V₃O₄F₂ (#2) was studied in hybrid DFT (HSE06), where its sizes of the largest moments within atomic spheres (V) equals 1.59 μB.